Calculated properties

compound & space group & case & theory & result \\
\hline
Al$_2$ZnAu$_4$Mg & No. 166 & - & r2SCAN & ΔE$_{hull}$ 60 meV atom⁻¹; E$_{coh}$ 3.37 eV atom⁻¹; density of states at the Fermi level 0.23 per eV per atom; band value of the electronic specific heat coefficient 4.32 mJ/(mol K²); mass per unit volume 11.9 g/cm3; formation energy E$_f$ calculated with spin–orbit coupling (SOC) -0.383 eV atom⁻¹ \\
V$_2$NiS$_4$ & No. 12 & (001) facet, 5.2 Å thick film & PBEsol+DMFT & Sommerfeld parameter γ 17.626 mJ/(mol K²) \\
C$_5$H$_6$O$_4$ & No. 2 & - & r2SCAN+rVV10 & constant-volume heat capacity at 50 K 34 J/(mol K); constant-volume heat capacity at 100 K 70 J/(mol K); constant-volume heat capacity at 200 K 112 J/(mol K); constant-volume heat capacity at 298 K 147 J/(mol K); constant-volume heat capacity at 600 K 234 J/(mol K); constant-volume heat capacity at 1000 K 294 J/(mol K) \\
In$_3$AgPd$_4$Ba$_2$ & No. 115 & - & r2SCAN & ΔE$_{hull}$ 49 meV atom⁻¹; E$_{coh}$ 3.65 eV atom⁻¹; density of states at the Fermi level 0.48 per eV per atom; band value of the electronic specific heat coefficient 11.3 mJ/(mol K²); mass per unit volume 7.86 g/cm3 \\